{"formula": "RhPt4Al5", "sg": "P4/m", "xc": "TPSS", "remark": "doubtful: it includes the strain energy of another functional's geometry", "enthalpy of formation [eV per atom]": -0.9}
{"formula": "(013)-oriented Ho2WO6 surface", "sg": "P2/c", "xc": "DFT (r2SCAN)", "remark": "may be polar", "surface energy [J/m^2]": 1.2}
{"formula": "GaAl2As3", "sg": "I-4m2", "case": "+2.4% biaxial strain in the (110) plane", "xc": "DFT (r2SCAN)", "remark": "without LO-TO splitting", "top zone-centre optical mode [1/cm]": 386}
{"formula": "Bi17W3O33", "sg": "P1", "xc": "r2SCAN+U shifted to the HSE06 gap", "computed absorption edge offset above Eg [eV]": 0.29, "absorption coefficient at 589 nm from direct transitions [per μm]": 7.0, "ideal PCE at 0.5 μm absorber thickness (direct transitions only) [%]": 27.3}
{"formula": "Fr2NbIBr5", "sg": "I4mm", "xc": "r2SCAN+rVV10", "Vzz(Fr) [×10²¹ V/m²]": -6.12, "(Vxx − Vyy)/Vzz at the Fr site": 0.25, "Vzz(Nb) [×10²¹ V/m²]": 12.7, "(Vxx − Vyy)/Vzz at the Nb site": 0.14, "Nb quadrupolar coupling constant CQ (absolute value) [MHz]": 98.5, "position of the highest-frequency peak in the niobium NQR spectrum [MHz]": 16.4}
{"formula": "AgZnAsS4", "sg": "I-4", "xc": "DFT (r2SCAN)", "enthalpy of formation [eV per atom]": -0.4}
{"formula": "Zr3C", "sg": "R-3m", "xc": "DFT (r2SCAN)", "absorption cross section per unit volume of a small sphere in water from 400 to 700 nm [μm²/μm³]": 15, "absorption cross section per unit volume of a small sphere in water from 700 to 1350 nm [μm²/μm³]": 7.8}
{"formula": "Ca6SeS5", "sg": "C2/m", "case": "at 600 K", "xc": "DFT (r2SCAN)", "median free path ℓ of the phonons that carry heat [nm]": 24, "thermal-conductivity-weighted median phonon group velocity [km s⁻¹]": 3.2, "κ-weighted median phonon relaxation time [ps]": 7.3}
{"formula": "CoNiRhIr", "sg": "R3m", "xc": "DFT (r2SCAN)", "ωp [eV]": 5.40, "rms band velocity at the Fermi level [×10⁵ m/s]": 4.17, "resistivity–mean free path product (ρλ) [×10⁻¹⁶ Ω m²]": 7.55, "minimum plasma frequency [eV]": 2.70, "maximum plasma frequency [eV]": 6.33, "ρ0λ along the best axis [×10⁻¹⁶ Ω m²]": 5.58}
{"formula": "(010)-oriented In2O3 surface", "sg": "Pbcn", "case": "outermost layer O, subsurface 2 O, from the bulk band edges", "xc": "hybrid DFT (HSE06)", "surface ionization energy [eV]": 8.3, "lab value": "In2O3 (Ia-3): surface ionisation energy 8.15 eV"}
{"formula": "Tl5CoCl8", "sg": "I-4m2", "xc": "r2SCAN+U+rVV10", "average Bader volume per Tl atom [Å³]": 33.3, "average Bader volume per Co atom [Å³]": 11.5, "average Bader volume per Cl atom [Å³]": 34.7}
{"formula": "Ba2CaPt7B2", "sg": "R-3m", "case": "(10-14) surface, ending in Ba over B", "xc": "DFT (r2SCAN)", "outward shift δz of outer Ba atoms with respect to mid-slab [Å]": 0.12}
{"formula": "Mg4NbRh5", "sg": "P4/mmm", "xc": "DFT (r2SCAN)", "R(450 nm) [%]": 51, "R(550 nm) [%]": 55, "R(633 nm) [%]": 53, "R(650 nm) [%]": 54}
{"formula": "ordered AlP0.2Sb0.8", "sg": "R3m", "xc": "DFT (PBEsol)", "lowest zone-centre optic mode frequency (negative when imaginary) [1/cm]": 37.85}
{"formula": "LaB2O4Cl", "sg": "P-1", "xc": "DFT (r2SCAN)", "bulk modulus B [GPa]": 79}
{"formula": "pyrochlore-type La2Zr2O7", "case": "antisite La on the Zr sublattice", "xc": "r2SCAN with HSE06 band edges", "unpaired electron number in the q = +2 state": 1, "unpaired electron number in the q = +1 state": 0.00, "unpaired electron number in the q = 0 state": 1, "unpaired electron number in the q = -1 state": 0.00, "unpaired electron number in the q = -2 state": 1}